compound & symmetry & system & theory & remark & result \\
\hline
Ra$_2$AmB$_2$O$_6$ & C2/m & - & r2SCAN & - & EFG V$_{zz}$ (Ra) 28.2 ×10²¹ V/m²; asymmetry parameter η of the Ra EFG tensor 0.13; EFG V$_{zz}$ (B) 2.58 ×10²¹ V/m²; asymmetry parameter η of the B EFG tensor 0.04; absolute value of eQV_zz/h at the boron nucleus 2.53 MHz; highest B NQR frequency 1.27 MHz \\
Zr$_2$BaN$_3$ & Immm & - & r2SCAN & - & ω$_p$ 3.13 eV; root mean square (RMS) electron velocity on the Fermi surface 4.59 ×10⁵ m/s; product of electrical resistivity ρ and carrier mean free path λ 24.4 ×10⁻¹⁶ Ω m²; minimum unscreened plasma frequency 2.59 eV; max. plasma freq. 3.38 eV; ρλ product along the best axis 20.1 ×10⁻¹⁶ Ω m² \\
Ni$_4$Ca$_3$Ge$_4$ & I$\bar{4}$3m & (110) surface plane, spin-restricted & r2SCAN & - & surface energy per unit area 1.18 J/m^2 \\
Al$_5$Pt$_3$Y$_2$ & Cmc2$_1$ & - & r2SCAN & - & ω$_p$,mid/ω$_p$,max (principal values) 0.57; solar absorptance of a flat surface 41 %; luminous transmittance in daylight (10 nm film) 34 %; Q$_{LSP}$ (−ε′/ε″) at 633 nm 0.18; reflectance at 633 nm 52 %; 633 nm reflectivity contrast between light polarizations 9 points \\
EuO$_2$H$_2$Cl & P2$_1$/m & - & r2SCAN & - & effective electron mass at 2° to the a direction 8.2 m_e; m$_e$* along b 20 m_e \\
Sc$_2$Co$_2$Se$_5$ & P3m1 & - & r2SCAN+rVV10 & - & calculated minimum direct band gap 0.37 eV \\
α-W$_2$La$_2$O$_9$ & - & oxygen vacancy, crystallographic site 2i, (x, y, z) = (0.18, 0.53, 0.9) & DD-RSH-CAM & further charges may be stable & (2+/+) CTL above the VBM 4.30 eV; (2+/+) CTL below the CBM 1.29 eV; (+/0) CTL above the VBM 5.24 eV; (+/0) CTL below the CBM 0.35 eV \\
beta-Ga$_2$Se$_3$ & - & interstitial hydrogen atom & HSE06 & - & (+/-) CTL above the VBM 1.62 eV; (+/-) CTL below the CBM 0.49 eV \\